Computed values

1. CoAuTe4 (C2/m): r2SCAN+rVV10 unscreened plasma energy of free electrons 3.83 eV, least unscreened plasma energy over polarisations 2.08 eV, lowest plasmon 17.64 eV, plasmonic quality −ε1/ε2 at 633 nm 0.29, sunlight absorbed by an opaque piece 37 %, daylight through a 10 nm film 21 %